First-principles data

At the mBEEF level, Y2InGaN4 in Amm2 shows a volume of the conventional unit cell (16 atoms) of 252.9 Å³ and a volume per atom of 15.81 Å³. According to DFT-r2SCAN, TiAuGa2 in P4/mmm has a volume of the conventional unit cell of 63.52 Å³ and a number of formula units Z of 1. At the DFT-r2SCAN level, Ba2PdAl7 in P4mm shows a volume of the conventional unit cell (10 atoms) of 229.8 Å³. At the DFT-r2SCAN level, Y3Pd2 in R-3 shows a volume of the conventional unit cell (hexagonal axes, Z = 9) of 1103 Å³. At the DFT-r2SCAN level, Ni5PtAl6 in Cmmm shows a volume of the conventional unit cell (Z = 2) of 293.3 Å³ and a volume per atom of 12.22 Å³. At the PBEsol+D3 level, Ga3AlP2Bi2 in Amm2 shows a volume of the conventional unit cell of 406.9 Å³, a number of formula units Z of 2 and a volume per atom of 25.43 Å³. At the MACE-MPA-0 (machine-learned potential) level, Ni2Cu2Al3 in C2/m shows a volume of the conventional unit cell of 174.8 Å³ and a number of atoms in the cell of 14. At the DFT-r2SCAN level, Ba2AgP in R-3m shows a volume of the conventional unit cell (hexagonal axes, Z = 3) of 463.7 Å³.